Compound, Symmetry, System, Method, E_f(defect) at EF = (EV + EC)/2 for the most favorable chemical potentials [eV]
2H-SiC, P63mc, interstitial H, "the study of a defect (r²SCAN+rVV10, against HSE06's band edges)", 2.97